Q: What does r²SCAN+D3(BJ)-ATM give for Au$_{2}$PdLa (R3m, #160)?
A: The volume is 22.0 Å³ per atom.

Task: estimate the mBEEF result for ScTiW4 (F-43m).
Answer: volume 17.3 Å³ per atom